Computed values

LDA gives In3PAs2 (space group I-4m2, No. 119) a conventional cell volume of 323.4 Å³ and a number of atoms in the cell of 12.
B3LYP gives cubic Hf3N4 (space group I-43d) a conventional cell volume (28 atoms) of 313.3 Å³ and a volume per atom of 11.19 Å³.
r2SCAN predicts that Ca2AgSn3 (space group Cm, No. 8) has a conventional cell volume of 317.6 Å³ and a number of formula units Z of 2.
r²SCAN+rVV10 predicts that Tm11Sb2Te20 (space group P2/m) has a conventional cell volume of 1102 Å³, a number of atoms in the cell of 33 and a volume per atom of 33.40 Å³.
HISS gives Mo4Cu (space group P-1, No. 2) a conventional cell volume (5 atoms) of 73.86 Å³.
LDA gives Bi7Sb (space group R3m, No. 160) a conventional cell volume (hexagonal axes, Z = 3) of 806.7 Å³.
PBE+U gives CsNiZrF7 (space group Cmcm, No. 63) a conventional cell volume of 629.2 Å³ and a number of atoms in the cell of 40.
PBEsol predicts that BaFe2SnO6 (space group R3, No. 146) has a conventional cell volume (hexagonal axes) of 363.9 Å³ and a number of formula units Z of 3.
rev-vdW-DF2 predicts that SbGaSe2Te (space group Cm, No. 8) has a conventional cell volume (Z = 4) of 525.8 Å³.
r2SCAN gives Ag2CdPuO6 (space group R-3) a conventional cell volume (hexagonal axes) of 404.7 Å³, a number of formula units Z of 3 and a volume per atom of 13.49 Å³.
SevenNet-0 (machine-learned potential) predicts that LiCo6P4 (space group P-6m2) has a conventional cell volume (Z = 1) of 123.6 Å³.
r2SCAN predicts that AcAlPuO6 (space group P312, No. 149) has a conventional cell volume of 130.1 Å³ and a number of atoms in the cell of 9.
PBEsol gives Zr3TiHf2Ge4 (space group Amm2, No. 38) a conventional cell volume of 364.0 Å³, a number of formula units Z of 2 and a volume per atom of 18.20 Å³.
PBEsol predicts that K3RbSnGeAs4 (space group P1, No. 1) has a conventional cell volume of 324.6 Å³, a number of formula units Z of 1 and a volume per atom of 32.46 Å³.
r²SCAN+rVV10 predicts that beta′-As2Te3 has a conventional cell volume (Z = 8) of 1145 Å³.
r2SCAN predicts that SrAuO2 (space group C2/m, No. 12) has a conventional cell volume of 253.1 Å³ and a number of atoms in the cell of 16.
r2SCAN predicts that KSrNpO4 (space group I4mm) has a conventional cell volume (14 atoms) of 242.5 Å³.
PBEsol predicts that Na2PdS2 (space group Cmc21) has a conventional cell volume of 394.5 Å³ and a number of formula units Z of 4.
EAM (force field) gives fcc Cu a conventional cell volume (4 atoms) of 48.17 Å³.
PBEsol+D3(BJ) gives Ga2AlBAs4 (space group Pm, No. 6) a conventional cell volume of 157.4 Å³ and a number of formula units Z of 1.
PET-OMat-S (machine-learned potential) predicts that Ba2SnGe (space group C2) has a conventional cell volume (8 atoms) of 300.7 Å³.
r2SCAN gives Ba2CoZr3F20 (space group P1, No. 1) a conventional cell volume of 386.9 Å³ and a number of formula units Z of 1.
PBEsol gives Sr2Ag2Al (space group Fdd2, No. 43) a conventional cell volume of 1060 Å³, a number of formula units Z of 8 and a volume per atom of 26.49 Å³.
r²SCAN+U gives clinopyroxene CaCoSi2O6 a conventional cell volume (Z = 4) of 445.2 Å³.